* LiNbIrTl (F4̄3m): HSE unit cell volume (16 atoms) 256.3 Å³, volume per atom 16.02 Å³
* CoNiPt₂ (P6̄m2): GGA-PBEsol unit cell volume 104.6 Å³, number of atoms in the cell 8
* Hf₈NiCu₃ (P4/mmm): r²SCAN unit cell volume (12 atoms) 218.8 Å³
* SrIr₂Al₄ (I4/mcm): r²SCAN unit cell volume 490.3 Å³, number of formula units Z 4, volume per atom 17.51 Å³
* MoAu₂ (P6/mmm): MACE-MPA-0 (machine-learned potential) unit cell volume 50.87 Å³, number of formula units Z 1
* sodium orthoplumbate (P1̄): r²SCAN unit cell volume (18 atoms) 278.1 Å³
* BaCaPt₃O₈ (R3m): LDA unit cell volume (hexagonal axes, Z = 3) 543.8 Å³, volume per atom 13.94 Å³
* Sc₃Hf₂N₄ (P3̄m1): rev-vdW-DF2 unit cell volume (Z = 1) 115.7 Å³
* CuBe₃ (I4/mmm): r²SCAN unit cell volume (16 atoms) 140.5 Å³, volume per atom 8.780 Å³
* LiV8O14 (Pm): r²SCAN unit cell volume 473.3 Å³, number of formula units Z 2
* sinoite (disilicon dinitride oxide): GGA-PBEsol unit cell volume 240.0 Å³, number of formula units Z 4
* LaNiP (P6̄m2): r²SCAN unit cell volume 57.48 Å³, number of atoms in the cell 3, volume per atom 19.16 Å³
* TlTe2 (I4/mcm): r²SCAN unit cell volume 423.0 Å³, number of formula units Z 4, volume per atom 35.25 Å³
* Cu₂ZnMnTe₄ (I4̄2m): r²SCAN unit cell volume (16 atoms) 434.9 Å³
* TiTaMn2 (Fm-3m): GGA-PBEsol unit cell volume (Z = 4) 212.5 Å³
* NbRhPb (F4̄3m): r²SCAN unit cell volume (12 atoms) 244.5 Å³, volume per atom 20.38 Å³
* potassium calcium fluoride (Pm3̄m): MACE-MPA-0+D3(BJ) (machine-learned potential) unit cell volume 88.65 Å³, number of formula units Z 1, volume per atom 17.73 Å³
* InAg₂Sb (R3̄m): HSE (remark: doubtful: it relaxed to a cell whose proportions differ from the given one's by over 8%) unit cell volume (hexagonal axes, 12 atoms) 269.2 Å³
* W₂IrNi (P4/mmm): r²SCAN unit cell volume (4 atoms) 56.40 Å³
* Ge₃Sb₄ (Fd3̄m): rev-vdW-DF2 unit cell volume (Z = 8) 1633 Å³, volume per atom 29.15 Å³
* NaMg₂F₅ (Cmmm): r²SCAN unit cell volume (16 atoms) 187.2 Å³
* ZrSnS4 (P2/m): PET-OMat-S+D3(BJ) (machine-learned potential) unit cell volume (6 atoms) 133.8 Å³
* Ni₂Co₃ (I4/mmm): GGA-PBEsol unit cell volume 103.7 Å³, number of atoms in the cell 10
* ScZrN₂ (R3̄m): r²SCAN unit cell volume (hexagonal axes) 140.5 Å³, number of formula units Z 3